DFT results

Crystal; Symmetry; Theory; Result
BiMnO5P; P21/c; r2SCAN+U; "second-order elastic constant C11 111 GPa; second-order elastic constant C12 43.4 GPa; second-order elastic constant C13 54.6 GPa; second-order elastic constant C22 158 GPa; second-order elastic constant C23 64.6 GPa; second-order elastic constant C33 137 GPa"
AsSbSc4Se2; P2/m; r²SCAN; "second-order elastic constant C44 64.6 GPa; second-order elastic constant C55 64.0 GPa; second-order elastic constant C66 53.5 GPa; second-order elastic constant C15 -18.0 GPa; second-order elastic constant C25 17.0 GPa; second-order elastic constant C35 1.2 GPa"
NiO4Te; P21/c; r2SCAN+U; "second-order elastic constant C11 249 GPa; second-order elastic constant C12 112 GPa; second-order elastic constant C13 118 GPa; second-order elastic constant C22 203 GPa; second-order elastic constant C23 122 GPa; second-order elastic constant C33 357 GPa"
Co2NiTe4; C2/m; r²SCAN; "second-order elastic constant C11 113 GPa; second-order elastic constant C12 35.5 GPa; second-order elastic constant C13 40.0 GPa; second-order elastic constant C22 149 GPa; second-order elastic constant C23 58.0 GPa; second-order elastic constant C33 134 GPa"